{"formula": "tetragonal CaGd₂S₂F₄", "sg": "I4/mmm, no. 139", "xc": "r²SCAN shifted to the HSE06 gap", "refractive index at 589 nm (across c)": 2.27, "refractive index at 589 nm (along c)": 2.09}